With r2SCAN+rVV10+SOC, we obtain for Zn<sub>2</sub>SeTe in P3m1 a unit cell volume of 202.1 Å³ and a number of formula units Z of 2.

With HSE06+D3, we obtain for CdCl<sub>2</sub> in R-3m a unit-cell volume (hexagonal axes, 9 atoms) of 219.3 Å³ and a volume per atom of 24.37 Å³.

With GGA-PBEsol, we obtain for SrGe<sub>3</sub>Si<sub>4</sub> in R-3m a cell volume (hexagonal axes, Z = 6) of 1064 Å³.

Calculations on W<sub>3</sub>Ru<sub>4</sub>Ti in I4/mmm with r²SCAN yield a cell volume (16 atoms) of 236.4 Å³.

With r2SCAN+rVV10+SOC, we obtain for Sb<sub>2</sub>SSe<sub>2</sub> in C2/m a unit cell volume of 261.3 Å³ and a number of atoms in the cell of 10.

Calculations on Sr3In4Ge2 in C2/m with r²SCAN yield a volume of the unit cell (Z = 2) of 513.8 Å³.

Calculations on LiCuF<sub>2</sub> in P4/mmm with PET-MAD-S 1.6 (machine-learned potential) yield a cell volume of 41.27 Å³, a number of atoms in the cell of 4 and a volume per atom of 10.32 Å³.

Calculations on HfZr<sub>3</sub>N<sub>4</sub> in C2/m with PET-OMat-S (machine-learned potential) yield a cell volume V of 384.7 Å³ and a number of formula units Z of 4.

With DFT-LDA, we obtain for HfSnC<sub>2</sub> in P-4m2 a conventional cell volume of 62.30 Å³ and a number of formula units Z of 1.

With r2SCAN+rVV10, we obtain for BaLaSb2Te6 in P21/c a cell volume of 1355 Å³ and a number of atoms in the cell of 40.

With r2SCAN+U+rVV10, we obtain for CuNi<sub>2</sub>O<sub>3</sub> in C2/m a conventional cell volume (12 atoms) of 111.4 Å³ and a volume per atom of 9.280 Å³.

Calculations on Cr<sub>4</sub>AlGa in Cmmm with r²SCAN yield a volume of the unit cell of 146.9 Å³ and a number of formula units Z of 2.